First-principles data

- hexagonal GaN, complex formed by lithium on the gallium site and zinc on the gallium site (Li_Ga–Zn_Ga): HSE06 binding energy of the complex for Fermi level in the middle of the gap (> 0 is attractive) -0.57 eV, binding energy of the complex for Fermi level at the conduction band minimum (> 0 is attractive) -0.98 eV